Calculated properties

PBEsol, quasi-harmonic to first order, at constant pressure, with the electrons' part, if any gives rock-salt scandium monosulphide (ScS) [Fm-3m, cubic] a heat capacity at constant pressure at 300 K by PBEsol of 46.4 J/(mol K).